| Crystal | Space group | Method | Result |
|---|---|---|---|
| zinc blende magnesium telluride | - | r2SCAN+D4 | mean electronic relative permittivity 4.959; long-wavelength refractive index (mean over directions) 2.227; birefringence (extraordinary less ordinary index) 0.000 |
| TlInTeS4 | I-4 | r2SCAN | mean electronic relative permittivity 7.957; long-wavelength refractive index (mean over directions) 2.821 |